Simulation summary

| Compound | Space group | Method | Result |
|---|---|---|---|
| Ac2RhCl | R-3m | r2SCAN+rVV10 | unscreened Drude plasma frequency ħω_p 2.06 eV; smallest eigenvalue of the unscreened plasma frequency tensor 0.61 eV; lowest plasmon energy 11.78 eV; solar absorptance of an opaque sample 56 %; visible light transmission (VLT) through a 10 nm film 50 %; hyperbolic bandwidth 0.00 eV |
| hexagonal LaNi2Pt3 | P6/mmm, hexagonal | r2SCAN meta-GGA | unscreened Drude plasma frequency ħω_p 3.83 eV; smallest eigenvalue of the unscreened plasma frequency tensor 3.74 eV; plasmonic figure of merit −ε′/ε″ at 633 nm 0.38; solar absorptance of an opaque sample 35 %; visible light transmission (VLT) through a 10 nm film 23 %; hyperbolic bandwidth 0.00 eV |
| tetragonal Rh4Pd5Ge4 | I4/m, tetragonal | r2SCAN meta-GGA | unscreened Drude plasma frequency ħω_p 3.27 eV; smallest eigenvalue of the unscreened plasma frequency tensor 2.95 eV; lowest plasmon energy 16.11 eV; plasmonic figure of merit −ε′/ε″ at 633 nm 0.05; solar absorptance of an opaque sample 41 %; visible light transmission (VLT) through a 10 nm film 25 % |
| orthorhombic Nb6ZnIn | Cmmm, orthorhombic | r2SCAN meta-GGA | unscreened Drude plasma frequency ħω_p 4.24 eV; smallest eigenvalue of the unscreened plasma frequency tensor 3.73 eV; lowest plasmon energy 19.11 eV; plasmonic figure of merit −ε′/ε″ at 633 nm 0.01; solar absorptance of an opaque sample 38 %; visible light transmission (VLT) through a 10 nm film 15 % |
| monoclinic LaNiAu | C2/m, monoclinic | r2SCAN meta-GGA | unscreened Drude plasma frequency ħω_p 3.23 eV; smallest eigenvalue of the unscreened plasma frequency tensor 3.09 eV; lowest plasmon energy 11.57 eV; plasmonic figure of merit −ε′/ε″ at 633 nm 0.11; solar absorptance of an opaque sample 43 %; visible light transmission (VLT) through a 10 nm film 27 % |
| hexagonal Ti3Rh2In3 | P-62m, hexagonal | r2SCAN meta-GGA | unscreened Drude plasma frequency ħω_p 2.48 eV; smallest eigenvalue of the unscreened plasma frequency tensor 1.81 eV; lowest plasmon energy 13.41 eV; solar absorptance of an opaque sample 41 %; visible light transmission (VLT) through a 10 nm film 21 %; hyperbolic bandwidth 0.00 eV |
| orthorhombic AuSn | Fddd, orthorhombic | r2SCAN meta-GGA | unscreened Drude plasma frequency ħω_p 8.20 eV; smallest eigenvalue of the unscreened plasma frequency tensor 7.77 eV; lowest plasmon energy 10.69 eV; plasmonic figure of merit −ε′/ε″ at 633 nm 1.2; solar absorptance of an opaque sample 16 %; visible light transmission (VLT) through a 10 nm film 18 % |
| orthorhombic Sc2GeSb | Cmcm, orthorhombic | r2SCAN meta-GGA | unscreened Drude plasma frequency ħω_p 2.61 eV; smallest eigenvalue of the unscreened plasma frequency tensor 1.75 eV; lowest plasmon energy 15.93 eV; solar absorptance of an opaque sample 52 %; visible light transmission (VLT) through a 10 nm film 26 %; hyperbolic bandwidth 0.00 eV |
| CaCu6In6 | Immm | r2SCAN meta-GGA | unscreened Drude plasma frequency ħω_p 5.45 eV; smallest eigenvalue of the unscreened plasma frequency tensor 4.99 eV; lowest plasmon energy 12.11 eV; plasmonic figure of merit −ε′/ε″ at 633 nm 0.43; solar absorptance of an opaque sample 29 %; visible light transmission (VLT) through a 10 nm film 17 % |
| tetragonal ZrCuGa2 | P4/mmm, tetragonal | r2SCAN meta-GGA | unscreened Drude plasma frequency ħω_p 5.11 eV; smallest eigenvalue of the unscreened plasma frequency tensor 4.85 eV; lowest plasmon energy 14.95 eV; solar absorptance of an opaque sample 46 %; visible light transmission (VLT) through a 10 nm film 23 %; hyperbolic bandwidth 0.00 eV |
| hexagonal Ru | P63/mmc, hexagonal | r2SCAN meta-GGA | unscreened Drude plasma frequency ħω_p 8.53 eV; smallest eigenvalue of the unscreened plasma frequency tensor 7.98 eV; lowest plasmon energy 10.55 eV; plasmonic figure of merit −ε′/ε″ at 633 nm 0.48; solar absorptance of an opaque sample 23 %; visible light transmission (VLT) through a 10 nm film 6 % |
| hexagonal La2RhSi3 | P6/mmm, hexagonal | r2SCAN meta-GGA | unscreened Drude plasma frequency ħω_p 2.66 eV; smallest eigenvalue of the unscreened plasma frequency tensor 2.61 eV; lowest plasmon energy 14.32 eV; solar absorptance of an opaque sample 50 %; visible light transmission (VLT) through a 10 nm film 27 %; hyperbolic bandwidth 0.00 eV |
| orthorhombic Ca2PtAuAl4 | Amm2, orthorhombic | r2SCAN meta-GGA | unscreened Drude plasma frequency ħω_p 4.70 eV; smallest eigenvalue of the unscreened plasma frequency tensor 4.05 eV; lowest plasmon energy 13.79 eV; solar absorptance of an opaque sample 42 %; visible light transmission (VLT) through a 10 nm film 29 %; hyperbolic bandwidth 0.00 eV |
| tetragonal LiPt2CdH | P4/mmm, tetragonal | r2SCAN meta-GGA | unscreened Drude plasma frequency ħω_p 6.84 eV; plasmonic figure of merit −ε′/ε″ at 633 nm 0.01; solar absorptance of an opaque sample 37 %; visible light transmission (VLT) through a 10 nm film 31 %; hyperbolic bandwidth 0.00 eV; interband ε2 averaged over 800–2500 nm 9.1 |